Calculated properties

RPA@r²SCAN predicts that K2Ba2AsP [P-4m2] has an energy of mixing from KBaP and KBaAs in the F-43m structure of 0.596 meV/atom.